First-principles data

formula & space group & method & remark & result \\
\hline
Nb$_{5}$Se$_{4}$ & #87 & r²SCAN+rVV10 & - & conventional cell volume (Z = 2) 337.1 Å³ \\
Hf2TiCrN4 & Imma & GGA-PBEsol & - & unit cell volume (32 atoms) 323.0 Å³ \\
CuGaSn & #216 & DFT-LDA & - & unit-cell volume (Z = 4) 216.6 Å³; volume per atom 18.05 Å³ \\
Cs & P63/mmc & MACE-MPA-0 (machine-learned potential) & doubtful: it relaxed to a cell whose proportions differ from the given one's by over 8% & unit-cell volume (2 atoms) 280.9 Å³; volume per atom 140.4 Å³ \\
C15 HfW$_{2}$ & #227 & r²SCAN & - & volume of the conventional unit cell (Z = 8) 436.5 Å³ \\
cesium antimony bromide & #164 & r²SCAN+rVV10 & - & unit cell volume 513.1 Å³; number of atoms in the cell 14 \\
Au$_{5}$InP & #123 & GGA-PBEsol & - & unit cell volume (Z = 1) 125.6 Å³ \\
TaSb$_{3}$O$_{8}$ & #7 & r²SCAN & - & unit-cell volume 319.9 Å³; number of formula units Z 2 \\
K$_{3}$Au$_{3}$As$_{2}$ & #166 & r²SCAN+rVV10 & - & unit cell volume (hexagonal axes) 641.8 Å³; number of formula units Z 3; volume per atom 26.74 Å³ \\
NaCuO & #139 & r²SCAN+U+rVV10 & - & cell volume (Z = 8) 352.6 Å³ \\
Ti$_{4}$V$_{2}$CN & #164 & GGA-PBE & - & volume of the unit cell 105.6 Å³; number of formula units Z 1; volume per atom 13.20 Å³ \\
TaRu & #166 & GGA-PBEsol & - & unit cell volume (hexagonal axes) 94.35 Å³; number of atoms in the cell 6 \\
MgAg$_{2}$SiTe$_{3}$S & #1 & GGA-PBEsol & - & volume of the unit cell 221.2 Å³; number of formula units Z 1 \\
Be$_{2}$Zn$_{3}$S$_{3}$Te$_{2}$ & #160 & GGA-PBEsol & - & unit cell volume (hexagonal axes) 613.8 Å³; number of formula units Z 3 \\
Ti$_{4}$H$_{3}$ & #221 & GGA-PBE & - & unit cell volume 72.80 Å³; number of atoms in the cell 7; volume per atom 10.40 Å³ \\
TiPdB & #164 & r²SCAN & - & unit cell volume (Z = 2) 72.85 Å³ \\
TiMoGe$_{2}$Si$_{2}$ & #38 & rev-vdW-DF2 & - & volume of the unit cell (Z = 2) 179.9 Å³; volume per atom 14.99 Å³ \\
MgMo2CN2 & P63/mmc & r²SCAN & - & cell volume (12 atoms) 118.7 Å³ \\
Cd$_{2}$BeZnS$_{3}$Se & #6 & GGA-PBEsol & - & unit cell volume 168.8 Å³; number of atoms in the cell 8 \\
Cs$_{2}$AgF$_{6}$ & #139 & r²SCAN & - & cell volume V (Z = 2) 371.5 Å³; volume per atom 20.64 Å³ \\
LaZr$_{3}$Al$_{8}$ & #156 & PET-OMat-S (machine-learned potential) & - & conventional cell volume (Z = 1) 228.4 Å³ \\
AlIrNiGa & #216 & PET-OMat-S (machine-learned potential) & - & unit cell volume (Z = 4) 213.0 Å³; volume per atom 13.31 Å³ \\
Bi$_{2}$InGaO$_{6}$ & #187 & SevenNet-0 (machine-learned potential) & - & conventional cell volume 148.1 Å³; number of formula units Z 1 \\
Ti$_{4}$Mo$_{3}$ & #12 & PET-MAD-S 1.6 (machine-learned potential) & - & cell volume 226.0 Å³; number of atoms in the cell 14 \\
Hf$_{2}$TiVSi$_{8}$ & #8 & PET-MAD-S 1.6 (machine-learned potential) & - & unit cell volume 355.0 Å³; number of formula units Z 2 \\
HfTaB4 & Immm & r²SCAN & - & cell volume (Z = 2) 113.5 Å³; volume per atom 9.460 Å³ \\
Sr$_{3}$MoO$_{6}$ & #14 & PET-MAD-S 1.6 (machine-learned potential) & - & unit-cell volume (20 atoms) 293.6 Å³ \\
Sr$_{3}$Nb$_{2}$S$_{7}$ & #12 & PET-OMat-S (machine-learned potential) & - & unit cell volume (Z = 2) 577.1 Å³ \\
HfFeCu2 & P21 & r²SCAN & - & cell volume 661.0 Å³; number of atoms in the cell 48 \\
α-magnesium hydride & #136 & GGA-PBEsol & - & conventional cell volume (Z = 2) 60.27 Å³; volume per atom 10.04 Å³ \\
Ag$_{2}$Zn$_{2}$SiO$_{5}$ & #72 & r²SCAN & - & unit cell volume 1051 Å³; number of formula units Z 8 \\
GaAlBN$_{3}$ & #8 & DFT-LDA & - & unit cell volume 286.4 Å³; number of atoms in the cell 24; volume per atom 11.93 Å³ \\